Crystal, Space group, System, Method, Remark, Result
BiCuBa, "P6_3/mmc, hexagonal", -, r²SCAN+rVV10, -, reflectance trough wavelength 420 nm; reflectance at the dip 34 %
Al5PtCo4, "P4/mmm, tetragonal", shear strain of +1.12% between the [110] and [001] directions, DFT (PBEsol), without LO-TO splitting, highest-frequency Γ mode without LO–TO splitting 411 cm-1